First-principles data

crystal; symmetry; functional; result
Ga3GeRhY; I4mm; r2SCAN; "volume of the unit cell 440.4 Å³; number of formula units Z 4"
AsZr3; Cmcm; r2SCAN; "volume of the unit cell 335.5 Å³; number of atoms in the cell 16; volume per atom 20.97 Å³"
Co2In5Sc2Zr2; P2/m; r2SCAN; "volume of the unit cell 223.7 Å³; number of formula units Z 1"
PbTaSi2C2Ge2; P2; PBE; "volume of the unit cell 148.4 Å³; number of formula units Z 1; volume per atom 18.55 Å³"
elpasolite (AlF6K2Na); -; r2SCAN0; "volume of the unit cell 519.6 Å³; number of atoms in the cell 40"
H6Li2OS3; Cm; HSE06+D3; "volume of the unit cell (24 atoms) 333.1 Å³; volume per atom 13.88 Å³"
CeFeIrP2; I-4m2; LDA; volume of the unit cell (Z = 2) 147.0 Å³
P4SeTe3Y4; Cm; PET-MAD-S 1.6 (machine-learned potential); "volume of the unit cell 573.8 Å³; number of atoms in the cell 24; volume per atom 23.91 Å³"
Cl4K3Na; Cmmm; MACE-MPA-0 (machine-learned potential); volume of the unit cell (16 atoms) 485.8 Å³
Bi2Li3S4Se2Y; C2/m; r2SCAN+D4; "volume of the unit cell 524.9 Å³; number of atoms in the cell 24"
Ac2Cu2O5; C2/m; MACE-MPA-0 (machine-learned potential); "volume of the unit cell (Z = 2) 280.9 Å³; volume per atom 15.61 Å³"
Au4Ba3Cu2; C2/m; PET-OMAD-S (machine-learned potential); "volume of the unit cell 470.0 Å³; number of formula units Z 2"
CaCoP2Rh4; Immm; PBEsol; "volume of the unit cell 230.2 Å³; number of atoms in the cell 16; volume per atom 14.39 Å³"
NbPt5Zn2; I4/mmm; PBEsol; "volume of the unit cell 235.6 Å³; number of formula units Z 2"
Ti3VNi2Al6; P2/m; PBEsol; "volume of the unit cell (12 atoms) 169.8 Å³; volume per atom 14.15 Å³"
B2NiW; Pmma; r2SCAN; "volume of the unit cell 74.16 Å³; number of atoms in the cell 8"